Computed values

Nb₃Ag₅ in P2₁/m by DFT-r2SCAN → cell volume (80 atoms) 1407 Å³
Sr₂HfTiO₆ in Pmm2 by DFT-PBE → cell volume 133.8 Å³, number of formula units Z 1, volume per atom 13.38 Å³
Li₂MgSiTe₂Se₂ in Pc by DFT-r2SCAN → cell volume (Z = 2) 434.2 Å³, volume per atom 27.14 Å³
GaAl₄BAs₆ in P3m1 by GFN1-xTB (tight binding) → cell volume 247.5 Å³, number of formula units Z 1, volume per atom 20.62 Å³
rocksalt lead(II) selenide in Fm3̄m by DFT-PBE → cell volume 239.9 Å³, number of formula units Z 4, volume per atom 29.98 Å³
cubic CdO2 in Pa-3 by DFT-PBEsol → cell volume (12 atoms) 150.1 Å³
RhMn3Ag2 in Amm2 by DFT-HSE06 (remark: not the ground state) → cell volume 198.7 Å³, number of formula units Z 2
Rb₂Na₁₂Sr₃Te₁₀ in R3̄m by vdW-DF-cx → cell volume (hexagonal axes) 2838 Å³, number of formula units Z 3
ordered Sn₀.₅Si₀.₅O₂ in I4₁md by DFT (LDA) → cell volume 235.5 Å³, number of atoms in the cell 24
CaPdPtGa₂ in I4̄m2 by DFT-r2SCAN → cell volume 186.0 Å³, number of formula units Z 2
TaZn₃ in Pm3̄m by revTPSS → cell volume (4 atoms) 57.56 Å³
Ba₂Ge in Pnma by DFT-PBE → cell volume (12 atoms) 473.2 Å³
InAlI₄ in I4̄ by r²SCAN+rVV10 → cell volume 492.0 Å³, number of formula units Z 2
Pb₂CGe in P4̄m2 by PET-OMat-S (machine-learned potential) → cell volume (4 atoms) 104.2 Å³
W₂Ru₃Al₃ in P6̄m2 by MS2 → cell volume (8 atoms) 113.7 Å³
BaAu₅ in P6/mmm by PET-OMAD-S (machine-learned potential) → cell volume (Z = 1) 128.3 Å³
Zr6CoAl2 in P-62m by DFT-PBEsol → cell volume (9 atoms) 175.7 Å³
TiNiGe in Pnma by DFT (LDA) → cell volume 157.2 Å³, number of formula units Z 4
FeSbS in P21/c by DFT-PBEsol → cell volume 191.8 Å³, number of formula units Z 4
BaIn4GeSi2 in P4/mmm by DFT (LDA) → cell volume 195.0 Å³, number of formula units Z 1
ScFeB4 in Pbam by DFT-r2SCAN → cell volume (24 atoms) 205.4 Å³
BaLaFeTaO₆ in I4̄ by MS2 → cell volume (Z = 2) 262.1 Å³
CaMgAgLa in F4̄3m by DFT-r2SCAN → cell volume (16 atoms) 456.9 Å³
BaCa₃F₄Cl₄ in I4mm by DFT-r2SCAN → cell volume 454.9 Å³, number of formula units Z 2, volume per atom 18.96 Å³